First-principles data

compound & symmetry & method & largest altermagnetic splitting [eV] & mean altermagnetic splitting [eV] & lead of the best altermagnetic order over the best other [meV per magnetic atom] \\
\hline
orthorhombic CoOF & Pmn2₁, orthorhombic & r2SCAN+U & 0.28 & 0.066 & 17.5 \\
monoclinic HoCu₂O₄ & C2/c, monoclinic & DFT-r2SCAN & 0.15 & 0.038 & 2.2 \\